Formula, Space group, Functional, Result
Ba₂YMnS₅, "Cmc2₁, orthorhombic", r2SCAN+rVV10, E_f -2.02 eV per atom
CrFeCo14, P4/mmm, r2SCAN meta-GGA, calculated band-gap energy 0.00 eV
ScMg2Ir2, Cmmm, r2SCAN meta-GGA, N(E_F) 0.29 per eV per atom
Nb₂MnGa₃, "R3̄m, rhombohedral", r2SCAN meta-GGA, E_f -0.35 eV per atom